crystal  symmetry  theory  remark  magnetic moment [Bohr magnetons per atom]
Pb₁₆PdZr₄Ti₁₁O₄₈  I4mm, no. 107  r²SCANh  -  0.0
TiVO₄  Pmmm, no. 47  r²SCAN  -  0.2
YNiZnSi2  I-4m2  r²SCAN  -  0.0
Y₂Mn₁₂GaGe₁₁  P6mm, no. 183  r²SCAN  -  0.0
NiCu  Cm  r²SCAN  -  0.0
MnAsO₄  Cc, no. 9  r²SCAN+U  -  0.7
Fe₂AlGe  Fmm2, no. 42  PBEsol  -  0.0
NdCoSi₃  I4mm, no. 107  r²SCAN  4f moments left out  0.0
Co₃SnN  Fd3̄m, no. 227  r²SCAN  -  0.0
Sr₂YSbO₆  P2₁/c, no. 14  HSE06  -  0.0
Tl2V3Br8  C2/m  r²SCAN+U+rVV10  -  0.2
Ti₃SiO₈  C2/c, no. 15  r²SCAN+U  -  0.0